When Cu<sub>4</sub>ZnCdSn<sub>2</sub>S<sub>8</sub> in C2, no. 5 is calculated with HSE06, the volume of the unit cell (32 atoms) is 668.0 Å³ and the volume per atom is 20.87 Å³.
When Sn<sub>4</sub>Ge<sub>3</sub>Pb<sub>2</sub>Si in R3m, no. 160 is calculated with HSE06, the unit-cell volume (hexagonal axes) is 927.2 Å³ and the number of formula units Z is 3.
When zinc-blende ZnS is calculated with PET-OMAD-S (machine-learned potential), the cell volume (Z = 4) is 153.8 Å³.
When Y2AuSe in Cmcm is calculated with r²SCAN, the unit cell volume (16 atoms) is 386.6 Å³ and the volume per atom is 24.16 Å³.
When Cd2SbI in I-42d is calculated with r2SCAN+rVV10, the conventional cell volume is 594.9 Å³ and the number of atoms in the cell is 16.
We ran PBEsol on CoNi in R-3m, no. 166 and found that its unit cell volume (hexagonal axes) is 62.16 Å³ and its number of atoms in the cell is 6.
When W<sub>2</sub>IrRu in P4/mmm, no. 123 is calculated with LDA, the conventional cell volume (Z = 1) is 57.68 Å³ and the volume per atom is 14.42 Å³.
We ran PBE on InCuO in Cmme, no. 67 (remark: doubtful: it relaxed to a cell whose proportions differ from the given one's by over 8%) and found that its unit cell volume (Z = 4) is 223.4 Å³.
When In5GaP3Sb3 in P3m1 is calculated with PET-MAD-S 1.6 (machine-learned potential), the unit cell volume is 349.3 Å³, the number of atoms in the cell is 12 and the volume per atom is 29.11 Å³.
When Hg<sub>4</sub>SeTe<sub>3</sub> in P3m1, no. 156 is calculated with SevenNet-l3i5 (machine-learned potential), the unit-cell volume is 284.2 Å³ and the number of formula units Z is 1.
We ran PBE on TiWRuAl in F-43m, no. 216 and found that its cell volume V (16 atoms) is 244.1 Å³.
When HfFeCu2 in R3m is calculated with r²SCAN, the unit-cell volume (hexagonal axes) is 504.0 Å³ and the number of formula units Z is 9.